Computed values

RaHfO3 [Pm-3m] by derived from the RPA on formation and cohesion (on r²SCAN's orbitals) → random-phase approximation (RPA) formation energy E_f normalized per O atom -5.98 eV